Calculated properties

low-temperature argyrodite Cu8GeS6
functional: r2SCAN
unit-cell volume: 475.2 Å³
number of formula units Z: 2

OsNbSb (F-43m, no. 216)
functional: HSE06
unit-cell volume: 234.4 Å³
number of atoms in the cell: 12

Ca2Ge2Bi (P4/mbm)
functional: r²SCAN+rVV10
unit-cell volume (Z = 2): 253.8 Å³

Pd2Si (P-62m)
functional: PET-OMat-S (machine-learned potential)
unit-cell volume: 129.7 Å³
number of atoms in the cell: 9

RuPd (P4/nmm)
functional: r2SCAN
unit-cell volume (Z = 2): 56.92 Å³
volume per atom: 14.23 Å³

MoNi (Pmma)
functional: optB88-vdW
unit-cell volume: 52.53 Å³
number of atoms in the cell: 4

Si2Ge3C3 (Cm)
functional: PBEsol
unit-cell volume (Z = 2): 218.4 Å³

MoK3S3 (P-62m, no. 189)
functional: r²SCAN+rVV10
unit-cell volume: 387.2 Å³
number of formula units Z: 2
volume per atom: 27.66 Å³

AlRuCo3Ti3 (C222_1, no. 20)
functional: r2SCAN
unit-cell volume: 422.8 Å³
number of formula units Z: 4

Sb2CrO2Te3 (I4/mmm)
functional: HISS
unit-cell volume (16 atoms): 339.0 Å³
volume per atom: 21.19 Å³

AgMg2BaSi (Fmm2, no. 42)
functional: PET-MAD-S 1.6 (machine-learned potential)
unit-cell volume (Z = 4): 503.7 Å³
volume per atom: 25.18 Å³

Hf2Ti3C2N3 (I4/mmm, no. 139)
functional: PET-OMat-S (machine-learned potential)
unit-cell volume: 217.8 Å³
number of formula units Z: 2
volume per atom: 10.89 Å³